We ran MACE-MPA-0 (machine-learned potential) on Ag2CdSiSe2Te2 (C2, No. 5) and found that its unit cell volume (Z = 2) is 472.3 Å³. When Tl2TeBr6 (P4/mnc) is calculated with r2SCAN+rVV10, the unit-cell volume (18 atoms) is 582.3 Å³. When FePdSb6 (C2/m, No. 12) is calculated with PBE, the unit-cell volume (32 atoms) is 805.1 Å³. When BaNiCu2 (R3m, No. 160) is calculated with AM05, the unit cell volume (hexagonal axes, 12 atoms) is 240.3 Å³. When HfV3N4 (R-3m, No. 166) is calculated with PBEsol, the volume of the unit cell (hexagonal axes, Z = 3) is 220.6 Å³. We ran PBEsol on Ba2LuO3Cl (P4/nmm, No. 129) and found that its unit-cell volume is 270.4 Å³, its number of formula units Z is 2 and its volume per atom is 19.31 Å³. When BaCu2S2 (I4/mmm) is calculated with PBEsol, the volume of the conventional unit cell is 182.9 Å³ and the number of atoms in the cell is 10. When Fe22InC6 (Fm-3m) is calculated with PBE, the unit cell volume is 1176 Å³ and the number of atoms in the cell is 116.